First-principles data

Zr4GeSb in P4/mcc; DFT (r2SCAN); unscreened intraband plasma energy 3.26 eV; smallest principal value of unscreened ħω_p 1.95 eV; energy of the lowest-lying plasmon 16.90 eV; solar absorptivity of the opaque material 45 %; luminous transmittance of a 10 nm thick film 25 %; hyperbolic spectral bandwidth Δ(ħω) 0.00 eV
Cs2CdSbH in P2_1/m; DFT (r2SCAN); E_onset (α = 10 μm⁻¹) 1.942 eV; reflectance R at λ = 589 nm 30.32 %; real part of the complex refractive index at 589 nm 3.232; k at 589 nm 0.803; real part of the complex refractive index at 193 nm 1.074; k at 193 nm 1.332